DFT results

Within r²SCAN, F2 Mg1 Mn2 Na2 P2 (space group Cmce, #64) is found to have a cell volume (36 atoms) of 534.6 Å³.
As4 La3 Sc1 (space group Pm-3m, #221) was studied in GGA-PBEsol, where its cell volume (Z = 1) equals 213.5 Å³.
Within GGA-PBEsol, Cl2 K1 (space group C2/m, #12) is found to have a cell volume (Z = 4) of 375.1 Å³.
Within r²SCAN, O12 Pd2 Th5 (space group Cmmm, #65) is found to have a cell volume (Z = 2) of 538.8 Å³.
CaMgTi2O6 (space group R3) was studied in r²SCAN, where its cell volume (hexagonal axes) equals 333.0 Å³ and its number of formula units Z equals 3.
Within r2SCAN+D4, As1 Br8 Cl24 I12 Sb3 (space group P-1, #2) is found to have a cell volume of 1612 Å³ and a number of formula units Z of 1.
Cu3Au-type Pd3Pb was studied in GGA-PBE, where its cell volume equals 69.52 Å³, its number of formula units Z equals 1 and its volume per atom equals 17.38 Å³.
Within PET-MAD-S 1.6 (machine-learned potential), SrPbCl6 (space group R-3) is found to have a cell volume (hexagonal axes) of 752.3 Å³, a number of atoms in the cell of 24 and a volume per atom of 31.35 Å³.